Simulation summary

NC–Si(O)–NH–Si–Cl surface dimer at a strain of +1% by PBE => destabilization energy from strain and crowding 0.93 eV per dimer, E_ion 6.56 eV
surface of HO–Si(O)–CH2–Si–CN dimers strained by +1% by PBE => destabilization energy from strain and crowding 0.89 eV per dimer, E_ion 5.93 eV